First-principles data

1. PbSnTe2 in P4/mmm, (001)-oriented surface, outermost layer SnTe, subsurface PbTe and, on the other side, outermost layer PbTe, subsurface SnTe: r2SCAN+rVV10 mean surface energy 0.33 J/m², mean tensile surface stress averaged over directions 0.0 N/m
2. CaMg4Sn2 in P42/mnm, (110)-oriented surface, outermost layer 2 Mg, subsurface Sn and, on the other side, outermost layer Ca2Sn2, subsurface 2 Mg: r²SCAN mean surface energy 0.74 J/m², mean tensile surface stress averaged over directions 0.3 N/m
3. Y4Mg2C in Cmmm, (001)-oriented surface, outermost layer YMg2, subsurface Y3C and, on the other side, outermost layer Y3C, subsurface YMg2: r²SCAN mean surface energy 1.01 J/m², mean tensile surface stress averaged over directions 0.2 N/m
4. VIr3 in Pm-3m, (110)-oriented surface, outermost layer VIr, subsurface 2 Ir and, on the other side, outermost layer 2 Ir, subsurface VIr: r²SCAN mean surface energy 3.27 J/m², mean tensile surface stress averaged over directions 2.3 N/m
5. Ba5Ti4MoO15 in Cmmm, (110)-oriented surface, outermost layer TiO2, subsurface BaO, TiO2, BaO, TiO2, BaO and MoO2 and, on the other side, outermost layer BaO, subsurface TiO2, BaO and MoO2: r²SCAN mean surface energy 1.42 J/m², mean tensile surface stress averaged over directions -0.2 N/m
6. CuInTeS in I212121, (101)-oriented surface, outermost layer Cu, subsurface Te and, on the other side, outermost layer S, subsurface In: r2SCAN+rVV10 mean surface energy 0.48 J/m², mean tensile surface stress averaged over directions 0.3 N/m
7. MnRuAs in P-62m, (11-21)-oriented surface, outermost layer RuAs, subsurface Mn and, on the other side, outermost layer 2 As, subsurface 2 Mn: r²SCAN mean surface energy 1.27 J/m², mean tensile surface stress averaged over directions 2.2 N/m
8. Ta3Mo5 in Immm, (001)-oriented surface, outermost layer Mo, subsurface Mo and, on the other side, outermost layer TaMo, subsurface TaMo and TaMo: r²SCAN mean surface energy 3.05 J/m², mean tensile surface stress averaged over directions 3.9 N/m
9. half-Heusler MgCuSb in F-43m, (111)-oriented surface, outermost layer a half layer of Mg, subsurface Sb and, on the other side, outermost layer a half layer of Mg, subsurface Cu: r²SCAN mean surface energy 0.99 J/m², mean tensile surface stress averaged over directions 0.0 N/m
10. Nb3GaC in Cmcm, (001)-oriented surface, outermost layer Nb, subsurface C and, on the other side, outermost layer NbGa, subsurface Nb: r²SCAN mean surface energy 2.56 J/m², mean tensile surface stress averaged over directions 3.7 N/m
11. MnIr2 in Cm, (20-1)-oriented surface, outermost layer Mn2Ir, subsurface 3 Ir and, on the other side, outermost layer 3 Ir, subsurface Mn2Ir: r²SCAN mean surface energy 2.22 J/m², mean tensile surface stress averaged over directions 3.8 N/m